r²SCAN predicts that Cu7Ni4Ti2VO14 (C2/m) has a shear modulus of 48 GPa and a Young's modulus of 131 GPa. r²SCAN predicts that β-Y2NCl3 has an electron density of states mass of 1.9 m_e, an effective density of conduction states at 300 K of 6.4e+19 per cm³, a distance to the next conduction band of 1.34 eV, a hole mass of 2.7 m_e, a hole density of states mass of 8.1 m_e and an effective density of valence states at 300 K of 5.8e+20 per cm³. r²SCAN gives zinc-blende GeSi (F-43m) a band gap's slope at 300 K (by thermal expansion) of 0.02 meV/K, a band gap's zero point shift (by thermal expansion) of 7 meV and a band gap's shift at 300 K (by thermal expansion) of 9 meV. r²SCAN predicts that Cu2Ca2PAs(11-20) surface (P-6m2, no. 187) (film thickness 8.1 Å) has a mean distance to the nearest neighbour of 2.475 Å, a distance between the film's outermost nuclei of 6.406 Å and a shortest distance between two atoms of 2.231 Å. r2SCAN+rVV10 gives AgTl2Cs3Br9 (P-3m1, no. 164) a colour CIELAB (L*) of 52, a colour CIELAB (a*) of 5, a colour CIELAB (b*) of 29 and a colour CIELAB (C*) of 29. the study of a defect (r2SCAN, against HSE06's band edges, with one trapped carrier's self-interaction removed) gives a fluorine interstitial defect (F_i) in moganite (SiO2) (C2/c, no. 15) a defect's formation energy in mid-gap, under the growth that favours it of 1.43 eV and a mid-gap cost of interstitial F from its element of -1.12 eV. DFT-LDA predicts that Mo3Nb2Ti(100) surface (Cmm2, no. 35) (film thickness 9.5 Å) (remark: doubtful: it includes the strain energy of another functional's geometry) has a surface energy of 3.26 J/m². GGA-PBEsol gives Zn2MgS3(100) surface (I-4m2, no. 119) (film thickness 3.8 Å) a surface electron affinity of 3.32 eV. r2SCAN+rVV10 gives Sb2O3 (P-3m1, no. 164) a density of 5.33 g/cm³, an energy above competing phases of 41 meV/atom and a cohesive energy of 4.20 eV/atom. Experimentally, Sb2O3 (phase not stated) has a density of 5.566 g/cm³ (specific gravity) and a cohesive energy of 4.0547 eV per atom (0 K). r2SCAN with spin–orbit coupling gives electrons in CdC2H3PO3·H2O (Pmn21, no. 31) a highest power factor over relaxation time (300 K) of 14 ×10¹⁰ W/(m K² s), a highest power factor over relaxation time (600 K) of 27 ×10¹⁰ W/(m K² s) and a highest power factor over relaxation time (900 K) of 40 ×10¹⁰ W/(m K² s). r2SCAN+U gives a neutral Ni vacancy in NiSb2O6 (P42/mnm) (Ni-rich) a change of net moment of 0.0 μB. HSE predicts that cadmium on the aluminum site (CdAl) (next to 1 Al) in Al4Ca5 (C2/m, no. 12) (substituted fraction x = 1/16) has a density of states within about 0.4 eV of the Fermi level of 0.564 states/eV per atom. r2SCAN+U gives Mn4O(PO4)2 (P21/c) a shear modulus of 37 GPa and a Young's modulus of 100 GPa. GGA-PBEsol predicts that 6H-SiC (P63mc, no. 186) (ε_biax = -1% in the (10-10) plane) has a static dielectric constant of 10.5. In experiments on unstrained SiC (6H, P63mc), the static permittivity is 10 (300 K). HSE predicts that AlInZr2(100) surface (I-4m2, no. 119) (film thickness 8.3 Å) has a density of states within about 0.2 eV of the Fermi level of 0.594 states/eV per atom. PBEsol+D3(BJ) gives Al3Ga3SbP2As3 (Cm, no. 8) (remark: doubtful: it includes the strain energy of another functional's geometry) a formation energy of -0.29 eV per atom. r2SCAN+rVV10 gives the (110) surface of FeNiZn2 (P4/mmm) (5.5 Å film) a net magnetic moment of 0.64 μB per atom. r2SCAN+rVV10 gives a monoclinic Cu2GeSe3 (010)/cubic InSb (110) stack a work of separation of 0.67 J/m², a shortest distance across of 2.62 Å and an interface dipole of 0.80 eV. r²SCAN predicts that Zn2PtHf (Cmcm, no. 63) has a resistivity times mean free path along worst axis of 15.0 ×10⁻¹⁶ Ω m². r2SCAN with spin–orbit coupling predicts that electrons in Ba3Sc4O9 (R-3m) has a highest power factor over relaxation time (300 K) of 16 ×10¹⁰ W/(m K² s), a highest power factor over relaxation time (600 K) of 23 ×10¹⁰ W/(m K² s) and a highest power factor over relaxation time (900 K) of 24 ×10¹⁰ W/(m K² s). r²SCAN gives Zn12Y (I4/mmm, no. 139) a colour CIELAB (L*) of 85, a colour CIELAB (a*) of -3, a colour CIELAB (b*) of -4 and a colour CIELAB (C*) of 5. r2SCAN with spin–orbit coupling predicts that Mo2MgO7 (P21/c, no. 14) has a valence spin splitting of 0.00 meV, a valence spin splitting coefficient α of 0.00 eV Å, a conduction spin splitting of 0.00 meV and a conduction spin splitting coefficient α of 0.00 eV Å. r²SCAN gives ScLuB2O6 (R-3, no. 148) (under uniaxial strain of +1% in the [0001] direction, other dimensions fixed) an energy relative to the unstrained cell of 0.646 meV/atom and a uniaxial stress, positive in tension of 1.937 GPa. r²SCAN predicts that PtMnHf2 (P4/mmm, no. 123) has an interband ε2 (0.5 eV) of 33, an interband ε2 (0.75 eV) of 18, an interband ε2 (1 eV) of 22, an interband ε2 (1.25 eV) of 19, an interband ε2 (1.5 eV) of 18 and an interband ε2 (2 eV) of 23.